compound  symmetry  method  result
NaLiCu2O4  P-1  DFT (r2SCAN)  unit-cell volume 83.04 Å³; number of formula units Z 1
Rb2ZnSiSe4  I-42m  r2SCAN+rVV10  unit-cell volume 435.4 Å³; number of formula units Z 2
Sr2Ir3O9  I23  DFT (r2SCAN)  unit-cell volume (56 atoms) 770.6 Å³; volume per atom 13.76 Å³
Mg2Ge4S3Se3  Cm  HISS  unit-cell volume 511.7 Å³; number of formula units Z 2; volume per atom 21.32 Å³
TaCu  R-3m  DFT (r2SCAN)  unit-cell volume (hexagonal axes) 92.24 Å³; number of atoms in the cell 6
zincblende GaAs  F-43m  SevenNet-l3i5 (machine-learned potential)  unit-cell volume (8 atoms) 190.4 Å³
Ta6MoW4Rh  Imm2  DFT (r2SCAN)  unit-cell volume (24 atoms) 398.5 Å³; volume per atom 16.61 Å³
Ca3Ag2Zn  P2/m  hybrid DFT (HSE06)  unit-cell volume 156.3 Å³; number of formula units Z 1